DFT results

As2P (space group P1); r2SCAN; electrons per atom (filled shells, As 4s): 1.8; band centre from the valence band top (filled shells, As 4s): -10.60 eV; electrons per atom (filled shells, As 4p): 3.2; band centre from the valence band top (filled shells, As 4p): -3.66 eV; electrons per atom (filled shells, P 3p): 3.3; band centre from the valence band top (filled shells, P 3p): -3.63 eV
Ag3Ni2F7 (space group I4/mmm); r2SCAN+U; electrons per atom (filled shells, Ag 4d): 10; band centre from the valence band top (filled shells, Ag 4d): -0.75 eV; electrons per atom (filled shells, Ni 3d): 8.1; band centre from the valence band top (filled shells, Ni 3d): -2.15 eV; electrons per atom (filled shells, F 2p): 5.7; band centre from the valence band top (filled shells, F 2p): -3.67 eV
Ba4BiSn3O12 (space group Im-3m); r2SCAN; electrons per atom (filled shells, Sn 5s): 0.6; band centre from the Fermi level (filled shells, Sn 5s): -7.50 eV; electrons per atom (filled shells, Sn 5p): 0.9; band centre from the Fermi level (filled shells, Sn 5p): -5.01 eV; electrons per atom (filled shells, O 2p): 5.2; band centre from the Fermi level (filled shells, O 2p): -3.07 eV
LaPdGa$_{3}$ (space group I4mm); r2SCAN; electrons per atom (filled shells, Ga 4s): 1.1; band centre from the Fermi level (filled shells, Ga 4s): -6.31 eV; electrons per atom (filled shells, Ga 4p): 2.0; band centre from the Fermi level (filled shells, Ga 4p): -2.92 eV